Calculated properties

At the DFT-r2SCAN level, calcium magnesium silicide (CaMgSi) in Pnma, no. 62 shows a formation energy from the elements of -0.51 eV/atom.

According to DFT-r2SCAN, Sn4ZnSe5 in I4 has a formation energy from the elements of -0.42 eV/atom.

At the SCAN level, CoIrSb2Te2 in P21 (remark: doubtful: it includes the strain energy of another functional's geometry) shows a formation energy from the elements of -0.34 eV/atom.

According to r2SCAN+rVV10, cadmium zinc telluride (Cd2ZnTe3) in P42/mmc, no. 131 has a formation energy from the elements of -0.34 eV/atom.

According to DFT (LDA), the Hf-Ir-Sn compound HfIrSn in F-43m, no. 216 (remark: doubtful: it includes the strain energy of another functional's geometry) has a formation energy from the elements of -0.72 eV/atom.

At the DFT-HSE06 level, ordered Mg0.5Zn0.5S in Pmc21, no. 26 shows a formation energy from the elements of -1.24 eV/atom.

At the r2SCAN+U level, barium molybdenum oxide (BaMo6O10) in Pnma, no. 62 shows a formation energy from the elements of -1.93 eV/atom.

According to r2SCAN+rVV10, indium uranium bromide (InUBr6) in C2/m, no. 12 has a formation energy from the elements of -1.26 eV/atom.

At the r2SCAN+rVV10 level, La4BiSb2P in P2/m, no. 10 shows a formation energy from the elements of -1.50 eV/atom.

According to DFT-PBEsol, vacancy-ordered double perovskite K2SnBr6 in Fm-3m, no. 225 has a formation energy from the elements of -1.32 eV/atom. Experimentally, K2SnBr6 (phase not stated) has a formation enthalpy of -1218 kJ/mol (298 K).

At the HSE06+D3 level, TlAl7P8S32 in P-4, no. 81 shows a formation energy from the elements of -0.61 eV/atom.

At the DFT-r2SCAN level, titanium beryllium boride (Ti2BeB3) in P6/mmm, no. 191 shows a formation energy from the elements of -0.86 eV/atom.

According to r2SCAN+rVV10, TlAsTe2 in R3m, no. 160 has a formation energy from the elements of -0.12 eV/atom.

At the r2SCAN+rVV10 level, C14H12CuN4O4 in P21/c, no. 14 shows a formation energy from the elements of -0.22 eV/atom.

According to r2SCAN+rVV10, Ge7Se8 in Amm2 has a formation energy from the elements of -0.22 eV/atom.

According to DFT-r2SCAN, calcium iridium boride (CaIrB) in Pnma, no. 62 has a formation energy from the elements of -0.51 eV/atom.

At the rVV10 level, rocksalt MnO in Fm-3m, no. 225 shows a formation energy from the elements of -1.39 eV/atom. In experiments on it, the formation enthalpy is -385.22 kJ/mol (manganosite, 298 K, calorimetry).

According to r2SCAN+rVV10, ordered AlTe0.75S0.25 in P63mc, no. 186 has a formation energy from the elements of -0.52 eV/atom.

At the DFT-r2SCAN level, rubidium lithium lutetium oxide (RbLiLu2O4) in Cmcm, no. 63 shows a formation energy from the elements of -3.06 eV/atom.

According to DFT (LDA), La2Zn2AsSbO2 in P4mm has a formation energy from the elements of -1.90 eV/atom.

According to DFT (LDA), lanthanum iron rhodium boride (La2Fe4RhB4) in Fmmm, no. 69 (remark: doubtful: it includes the strain energy of another functional's geometry) has a formation energy from the elements of -0.47 eV/atom.

At the DFT-r2SCAN level, sodium strontium fluoride (Na3Sr2F7) in I4/mmm, no. 139 shows a formation energy from the elements of -3.25 eV/atom.

According to WC, yttrium gold zinc germanide (YAuZn2Ge) in I4mm, no. 107 has a formation energy from the elements of -0.57 eV/atom.

At the DFT-r2SCAN level, strontium platinum zinc germanide (Sr2Pt4ZnGe3) in P-4m2, no. 115 shows a formation energy from the elements of -0.85 eV/atom.